Compound & Space group & Method & Result \\
\hline
NiSO4·H2O & C2/c & DFT-LDA & cell volume V (Z = 4) 319.7 Å³ \\
SrIr3Zn2 & P6/mmm & DFT (PBEsol) & cell volume V 103.4 Å³; number of formula units Z 1 \\
ramsdellite MnO2 & Pnma & r2SCAN+U & cell volume V (12 atoms) 119.5 Å³ \\
Ga15PN16 & Im-3m & r2SCANh & cell volume V 598.4 Å³; number of atoms in the cell 64; volume per atom 9.350 Å³ \\
Y8C3N & R-3m & DFT (PBEsol) & cell volume V (hexagonal axes, Z = 3) 781.6 Å³ \\
CoNiPt2 & P4/mmm & r2SCAN meta-GGA & cell volume V 52.88 Å³; number of formula units Z 1 \\
SiGe & P63/mmc & optB88-vdW & cell volume V 77.35 Å³; number of formula units Z 2 \\
W2NbAl & P42/mmc & TM & cell volume V (Z = 2) 126.7 Å³ \\
HgZn3S2Se2 & P3m1 & Stillinger-Weber (force field) & cell volume V 181.4 Å³; number of formula units Z 1 \\
antifluorite Mg2Sn & Fm-3m & r2SCAN meta-GGA & cell volume V 307.5 Å³; number of atoms in the cell 12; volume per atom 25.63 Å³ \\
NaLiBi2O6 & R32 & AM05 & cell volume V (hexagonal axes) 401.6 Å³; number of atoms in the cell 30; volume per atom 13.39 Å³ \\
tetragonal perovskite barium titanium oxide & - & r2SCAN meta-GGA & cell volume V (Z = 1) 64.72 Å³; volume per atom 12.94 Å³ \\
EuPd5 & P6/mmm & PET-OMat-S (machine-learned potential) & cell volume V 112.2 Å³; number of atoms in the cell 6 \\
AlGaSe2Te & R3m & PBE+D3(BJ) & cell volume V (hexagonal axes, Z = 3) 341.4 Å³; volume per atom 22.76 Å³ \\
MgBe4S5 & I-4 & r2SCAN meta-GGA & cell volume V (20 atoms) 317.4 Å³; volume per atom 15.87 Å³ \\
Sb2TeSe2 & Cm & rev-vdW-DF2 & cell volume V 301.4 Å³; number of atoms in the cell 10 \\